First-principles data

Formula  Space group  Case  Method  Remark  Result
SbTe₅  P2/m  biaxial ε_∥ = +3%, (001) plane  PET-OMAD-S (machine-learned potential)  -  volume 31.4 Å³ per atom
WN2  Fd-3m  -  r2SCAN + spin-orbit coupling  The undoped crystal's own electrons and holes change the coefficient by 10 μV/K or more up to 10¹⁸ per cm³ at 900 K, and the second set's often at heavier doping and lower temperature too. Those values hang on the gap, and on giving electrons and holes the same relaxation time. r2SCAN usually makes a gap too narrow. HSE06 gives these bands a gap of 1.36 eV  undoped Seebeck coefficient with scattering by density of states (600 K) -722 μV/K; undoped Seebeck coefficient with scattering by density of states (900 K) -479 μV/K
Ba7SrTi8O24  I4mm  Ba migration by the vacancy mechanism, charge: 2, path: the easiest  HSE06 on a learned potential's paths  -  migration barrier 4.01 eV
MnLiK₂Cl₆  P3̄m1  -  r2SCAN+U+rVV10  -  spin polarisation of current 100 %
Ti4CoSn  P4/mcc  -  r2SCAN  -  log moment slope with log volume 2.80; hydrostatic bulk modulus 122 GPa
NaMnFe2(PO4)3  C2/c  -  r2SCAN+U  -  bulk modulus 106 GPa
AlTi₄C₂P  P6̄m2  -  r2SCAN  -  states at the Fermi level 0.51 per eV per atom
IrPtCoO₆  P3̄1c  -  HSE06  -  calculated least direct gap 0.55 eV